First-principles data

cubic MoCr4Ir (F-43m, No. 216); r2SCAN meta-GGA; single-crystal elastic constant C11: 340 GPa; single-crystal elastic constant C12: 214 GPa; single-crystal elastic constant C44: 141 GPa
tetragonal CaCu2Ge2 (I4/mmm, No. 139); r2SCAN meta-GGA; single-crystal elastic constant C11: 166 GPa; single-crystal elastic constant C12: 26.1 GPa; single-crystal elastic constant C13: 63.2 GPa; single-crystal elastic constant C33: 159 GPa; single-crystal elastic constant C44: 44.9 GPa; single-crystal elastic constant C66: 32.6 GPa